r2SCAN gives CO8Si3 (space group C2) (remark: doubtful) a hole mass (harmonic mean over directions) of 5.405 m_e.
HSE06 predicts that FLaTe (space group P4/nmm) has a calculated band gap of 1.33 eV.
HSE06 gives C6H9GdO9 (space group P21) a calculated least direct gap of 6.42 eV.
r2SCAN+rVV10 predicts that Br8Cs2Pb3 (space group C2/m) has an electron density of states mass of 0.70 m_e, an effective density of conduction states at 300 K of 1.5e+19 per cm³, a distance to the next conduction band of 0.70 eV, a hole mass of 7.4 m_e, a hole density of states mass of 8.3 m_e and an effective density of valence states at 300 K of 6e+20 per cm³.
r2SCAN+U predicts that CoGa(BO3)2 (space group R-3) has a rms displacement along one axis at 0 K (Co) of 0.032 Å, a rms displacement along one axis at 0 K (Ga) of 0.035 Å, a rms displacement along one axis at 0 K (B) of 0.049 Å and a rms displacement along one axis at 0 K (O) of 0.049 Å.
r2SCAN+U gives cobalt(II) antimonate (space group P-31m) a mean electron effective mass of 0.31 m_e.
r2SCAN gives AgCuPd2 (space group R3m) a field gradient Vzz (Cu) of -2.04 ×10²¹ V/m², a field gradient's asymmetry (Cu) of 0.00, a quadrupole coupling size (Cu) of 10.8 MHz, a highest NQR line (Cu) of 5.41 MHz, a field gradient Vzz (Ag) of -2.67 ×10²¹ V/m² and a field gradient's asymmetry (Ag) of 0.00.
r2SCAN+U predicts that synchysite C2CaCeFO6 has a nearest neighbours (C–O) of 1.28 Å, a nearest neighbours (Ca–O) of 2.36 Å and a nearest neighbours (Ce–F) of 2.39 Å.
r2SCAN gives LaPdCuAu (space group R3m) an electrons per atom (filled shells, La 5d) of 2.1, a band centre from the Fermi level (filled shells, La 5d) of -2.63 eV, an electrons per atom (filled shells, La 4f) of 0.2, a band centre from the Fermi level (filled shells, La 4f) of -2.45 eV, an electrons per atom (filled shells, Pd 4d) of 9.4 and a band centre from the Fermi level (filled shells, Pd 4d) of -2.99 eV.
r2SCAN+rVV10 predicts that P2Ru2S (space group Pnma) (remark: the magnetic order is undecided) has a largest atomic moment of 0.36 μB, a magnetisation of 0.00 T and a size of the spin polarisation at Fermi level of 0.00 %.
PBEsol gives CCuRh2Y (space group P4/mmm) a lowest optical phonon at the zone centre (negative if imaginary) of -187.5 cm⁻¹.
r2SCAN predicts that AcCd2LiO4 (space group Cmcm) has an energy above hull of 33 meV/atom, a cohesive energy of 4.42 eV/atom, a density of 8.07 g/cm³ and a formation energy with spin-orbit coupling of -2.090 eV/atom.